r²SCAN predicts that Al5Rh4V (P4/mmm) has an occupation n_3d per V atom of 4.0, a band center ε_3d − E_F of occupied V states of -1.57 eV, an occupation n_4d per Rh atom of 8.5, a band center ε_4d − E_F of occupied Rh states of -3.48 eV, an occupation n_3p per Al atom of 2.1 and a band center ε_3p − E_F of occupied Al states of -4.45 eV.

r²SCAN gives Sn2Pd8Zr (C2/m) an occupation n_4d per Zr atom of 2.7, a band center ε_4d − E_F of occupied Zr states of -2.89 eV, an occupation n_4d per Pd atom of 9.3, a band center ε_4d − E_F of occupied Pd states of -2.93 eV, an occupation n_5s per Sn atom of 1.4 and a band center ε_5s − E_F of occupied Sn states of -7.95 eV.

r²SCAN gives InBe2NaF8 (C2/m) an occupation n_5s per In atom of 0.4, an indium 5s band centre (filled states only, valence band top at zero) of -5.69 eV, an occupation n_5p per In atom of 0.5, an indium 5p band centre (filled states only, valence band top at zero) of -4.00 eV, an occupation n_2p per F atom of 5.6 and a fluorine 2p band centre (filled states only, valence band top at zero) of -2.35 eV.

r²SCAN gives Ru3La2Ge (R-3m) an occupation n_5d per La atom of 2.2, a band center ε_5d − E_F of occupied La states of -2.43 eV, an occupation n_4f per La atom of 0.3, a band center ε_4f − E_F of occupied La states of -1.49 eV, an occupation n_4d per Ru atom of 7.4 and a band center ε_4d − E_F of occupied Ru states of -1.87 eV.